Simulation summary

V6AlAs in Pm-3, No. 200 by r2SCAN → unit cell volume (8 atoms) 107.0 Å³, volume per atom 13.37 Å³
CeNiC2 in Amm2, No. 38 by HSE06 → unit cell volume 107.2 Å³, number of formula units Z 2
Rh2Ag in P-3m1, No. 164 by PBEsol → unit cell volume 43.42 Å³, number of formula units Z 1, volume per atom 14.47 Å³
CdZn2HgSeTe3 in Cm by Stillinger-Weber (force field) → unit cell volume 471.2 Å³, number of formula units Z 2, volume per atom 29.45 Å³